Computed values

With r2SCAN+rVV10, we obtain for Ga₁₁Sb₅₅Te₁₆Se₁₈ glass (at.%) (remark: a learned potential made the glass) a vibrational entropy (300 K) of 5.53 k_B per atom and a zero-point energy of 20.6 meV per atom.
Calculations on Pt₆Ni₃LaCa₂ [R3̄m, no. 166] with DFT (r2SCAN) yield an energy above the convex hull of 30 meV per atom, a cohesive energy of 5.46 eV per atom, a Fermi-level density of states of 0.57 per eV per atom, a bare electronic specific heat coefficient γ of 16.2 mJ/(mol K²), a D_calc of 12.54 g/cm3 and a ΔEf with SOC of -0.772 eV per atom.
Calculations on RhGaO₃ [R3̄, no. 148] with DFT (r2SCAN) yield a heat capacity at constant volume (50 K) of 8.0 J/(mol K), a heat capacity at constant volume (100 K) of 29.5 J/(mol K), a heat capacity at constant volume (200 K) of 68.5 J/(mol K), a heat capacity at constant volume (298 K) of 91.0 J/(mol K), a heat capacity at constant volume (600 K) of 114.5 J/(mol K) and a heat capacity at constant volume (1000 K) of 121.0 J/(mol K).
Calculations on PtTi₃N [Pm3̄m, no. 221] with DFT (r2SCAN) yield an energy above the convex hull of 18 meV per atom, a cohesive energy of 6.24 eV per atom, a Fermi-level density of states of 0.45 per eV per atom, a bare electronic specific heat coefficient γ of 5.35 mJ/(mol K²), a D_calc of 8.62 g/cm3 and a ΔEf with SOC of -1.340 eV per atom.
With r2SCAN+rVV10, we obtain for Bi₃Er₅ [Pnma, no. 62] (remark: 4f levels left out) an energy above the convex hull of 0.0 meV per atom, a Fermi-level density of states of 0.63 per eV per atom, a bare electronic specific heat coefficient γ of 11.92 mJ/(mol K²), a D_calc of 10.89 g/cm3 and a ΔEf with SOC of -0.806 eV per atom.
With DFT (r2SCAN), we obtain for Sr2Pt4GaAs3 [P-4m2] an energy above the convex hull of 102 meV per atom, a cohesive energy of 4.63 eV per atom, a Fermi-level density of states of 0.54 per eV per atom, a bare electronic specific heat coefficient γ of 12.8 mJ/(mol K²), a D_calc of 10.46 g/cm3 and a ΔEf with SOC of -0.836 eV per atom.
With r2SCAN+U, we obtain for InNi₃Rb₂F₁₂ [R3̄m, no. 166] an energy above the convex hull of 18 meV per atom, a Fermi-level density of states of 0.02 per eV per atom, a bare electronic specific heat coefficient γ of 1.1 mJ/(mol K²) and a D_calc of 4.18 g/cm3.
Calculations on Os₂GdCP [Cmcm, no. 63] with DFT (r2SCAN) yield a heat capacity at constant volume (50 K) of 31.0 J/(mol K), a heat capacity at constant volume (100 K) of 63.0 J/(mol K), a heat capacity at constant volume (200 K) of 93.0 J/(mol K), a heat capacity at constant volume (298 K) of 106.0 J/(mol K), a heat capacity at constant volume (600 K) of 118.5 J/(mol K) and a heat capacity at constant volume (1000 K) of 122.5 J/(mol K).
Calculations on PtB [I4/mmm] with DFT (r2SCAN) yield an energy above the convex hull of 0.0 meV per atom, a cohesive energy of 6.16 eV per atom, a Fermi-level density of states of 0.09 per eV per atom, a bare electronic specific heat coefficient γ of 0.40 mJ/(mol K²), a D_calc of 12.5 g/cm3 and a ΔEf with SOC of -0.198 eV per atom. As measured, PtB (hexagonal, P63/mmc) has a density of 17.25 g/cm³ (theoretical density).
Calculations on GaYSr₂S₅ [Cmc2₁, no. 36] with DFT (r2SCAN) yield a heat capacity at constant volume (50 K) of 58.5 J/(mol K), a heat capacity at constant volume (100 K) of 130.5 J/(mol K), a heat capacity at constant volume (200 K) of 189.9 J/(mol K), a heat capacity at constant volume (298 K) of 207.0 J/(mol K), a heat capacity at constant volume (600 K) of 219.6 J/(mol K) and a heat capacity at constant volume (1000 K) of 223.2 J/(mol K).
Calculations on Ir₇Sc₄Si₆ [Im3̄m, no. 229] with DFT (r2SCAN) yield a vibrational contribution to the entropy at 50 K of 37 J/(mol K), a vibrational contribution to the entropy at 100 K of 141 J/(mol K), a vibrational contribution to the entropy at 200 K of 337 J/(mol K), a vibrational contribution to the entropy at 298 K of 479 J/(mol K), a vibrational contribution to the entropy at 600 K of 760 J/(mol K) and a vibrational contribution to the entropy at 1000 K of 972 J/(mol K).
Calculations on titanium diselenide (TiSe2) [P6₃mc, no. 186] (+0.8% biaxial strain in the (0001) plane) with PBEsol+DMFT yield a Sommerfeld constant of 2.022 mJ/(mol K²).